Computed values

Compound; Symmetry; Functional; Result
PbSiC2; R3m, No. 160; PET-OMat-S (machine-learned potential); unit cell volume (hexagonal axes, 12 atoms) 172.6 Å³
BiTlCs2Br6; C2/m, No. 12; r2SCAN; unit-cell volume (20 atoms) 836.4 Å³
magnesium silicon diphosphide (MgSiP2); P3m1, No. 156; r2SCAN; conventional cell volume (Z = 1) 85.01 Å³
BiZr; P4/nmm, No. 129; r2SCAN; "unit cell volume 103.5 Å³; number of formula units Z 2; volume per atom 25.87 Å³"
SbSeO; I4/mmm; MACE-MPA-0 (machine-learned potential); "unit cell volume 240.1 Å³; number of formula units Z 4"
Rb2Mo3O9(TeO3); P31c; r2SCAN; "unit cell volume 567.7 Å³; number of formula units Z 2"
RuPtCu2Al2; Fmm2; PET-OMAD-S (machine-learned potential); "unit cell volume 329.8 Å³; number of atoms in the cell 24"
HfMoN2; P-6m2; PBE; unit cell volume (Z = 1) 44.16 Å³